monoclinic CdZn3Ba2O6 (C2, #5) by WC => ΔE_mix vs. Immm BaZn2O3 and Immm BaCd2O3 17.98 meV atom⁻¹